r2SCAN meta-GGA gives Ge4 La2 Ni3 Zn1 [P-4m2] a field gradient Vzz (La) of 4.92 ×10²¹ V/m², a field gradient's asymmetry (La) of 0.60, a quadrupole coupling size (La) of 24.5 MHz, a highest NQR line (La) of 5.05 MHz, a field gradient Vzz (Zn) of -1.92 ×10²¹ V/m² and a field gradient's asymmetry (Zn) of 0.00. r2SCAN meta-GGA gives BaAg2SnGe [P4/nmm] a field gradient Vzz (Ba) of 3.09 ×10²¹ V/m², a field gradient's asymmetry (Ba) of 0.00, a quadrupole coupling size (Ba) of 17.6 MHz, a highest NQR line (Ba) of 8.81 MHz, a field gradient Vzz (Sn) of -16.1 ×10²¹ V/m² and a field gradient's asymmetry (Sn) of 0.00. r2SCAN+rVV10 gives Cu2 Na1 Se4 Ta1 [P-42m] a field gradient Vzz (Na) of -1.04 ×10²¹ V/m², a field gradient's asymmetry (Na) of 0.00, a quadrupole coupling size (Na) of 2.63 MHz, a highest NQR line (Na) of 1.31 MHz, a field gradient Vzz (Cu) of -1.24 ×10²¹ V/m² and a field gradient's asymmetry (Cu) of 0.76. r2SCAN+rVV10 gives K4ThPu3Se8 [R-3m] a field gradient Vzz (Th) of 8.72 ×10²¹ V/m², a field gradient's asymmetry (Th) of 0.00, a quadrupole coupling size (Th) of 656 MHz and a highest NQR line (Th) of 197 MHz. r2SCAN+U predicts that SrCoF4 [I41/a] has a field gradient Vzz (Sr) of -1.26 ×10²¹ V/m², a field gradient's asymmetry (Sr) of 0.00, a quadrupole coupling size (Sr) of 9.29 MHz, a highest NQR line (Sr) of 1.55 MHz, a field gradient Vzz (Co) of 2.42 ×10²¹ V/m² and a field gradient's asymmetry (Co) of 0.00. r2SCAN meta-GGA gives Mg1 Nb2 Ru3 [P4/mmm] a field gradient Vzz (Mg) of -0.27 ×10²¹ V/m², a field gradient's asymmetry (Mg) of 0.00, a quadrupole coupling size (Mg) of 1.31 MHz, a highest NQR line (Mg) of 0.392 MHz, a field gradient Vzz (Nb) of 3.26 ×10²¹ V/m² and a field gradient's asymmetry (Nb) of 0.00. r2SCAN meta-GGA predicts that La2IrAgAu [P4/nmm] has a field gradient Vzz (Ag) of 1.21 ×10²¹ V/m² and a field gradient's asymmetry (Ag) of 0.00. r2SCAN meta-GGA gives As2 Ba1 Cu2 O8 [P2_1/c] a field gradient Vzz (Ba) of 12.2 ×10²¹ V/m², a field gradient's asymmetry (Ba) of 0.44, a quadrupole coupling size (Ba) of 69.5 MHz, a highest NQR line (Ba) of 35.8 MHz, a field gradient Vzz (Cu) of -14.4 ×10²¹ V/m² and a field gradient's asymmetry (Cu) of 0.92. r2SCAN+rVV10 gives Cl7 In2 Mg2 Tl1 [C2/m] a field gradient Vzz (In) of -2.73 ×10²¹ V/m², a field gradient's asymmetry (In) of 0.87, a quadrupole coupling size (In) of 50.9 MHz and a highest NQR line (In) of 7.95 MHz. r2SCAN meta-GGA predicts that La2HfN2Se2 [I4/mmm] has a field gradient Vzz (Se) of 2.88 ×10²¹ V/m² and a field gradient's asymmetry (Se) of 0.00. r2SCAN meta-GGA gives Cu3 Eu1 Ni2 [P6/mmm] a field gradient Vzz (Eu) of 5.63 ×10²¹ V/m², a field gradient's asymmetry (Eu) of 0.00, a quadrupole coupling size (Eu) of 123 MHz, a highest NQR line (Eu) of 36.9 MHz, a field gradient Vzz (Ni) of -2.89 ×10²¹ V/m² and a field gradient's asymmetry (Ni) of 0.00. r2SCAN+U+rVV10 gives CsFe2SnCl8 [C2/m] a field gradient Vzz (Sn) of -6.16 ×10²¹ V/m² and a field gradient's asymmetry (Sn) of 0.52. r2SCAN meta-GGA gives Co3 H2 Y1 [R-3m] a field gradient Vzz (H) of 0.48 ×10²¹ V/m², a field gradient's asymmetry (H) of 0.58, a quadrupole coupling size (H) of 0.033 MHz and a highest NQR line (H) of 0.030 MHz. r2SCAN meta-GGA gives Fe1 Ni1 Pt4 [Cmmm] a field gradient Vzz (Fe) of -2.33 ×10²¹ V/m², a field gradient's asymmetry (Fe) of 0.04, a field gradient Vzz (Ni) of -2.85 ×10²¹ V/m², a field gradient's asymmetry (Ni) of 0.74, a quadrupole coupling size (Ni) of 11.2 MHz and a highest NQR line (Ni) of 6.07 MHz. r2SCAN meta-GGA gives Al3 Sc3 Zn1 [Imm2] a field gradient Vzz (Zn) of 5.07 ×10²¹ V/m², a field gradient's asymmetry (Zn) of 0.09, a quadrupole coupling size (Zn) of 14.9 MHz and a highest NQR line (Zn) of 4.48 MHz. r2SCAN meta-GGA gives V2Ni5Rh2 [P-1] a field gradient Vzz (V) of 2.02 ×10²¹ V/m², a field gradient's asymmetry (V) of 0.33, a quadrupole coupling size (V) of 2.54 MHz, a highest NQR line (V) of 0.539 MHz, a field gradient Vzz (Rh) of 3.35 ×10²¹ V/m² and a field gradient's asymmetry (Rh) of 0.89.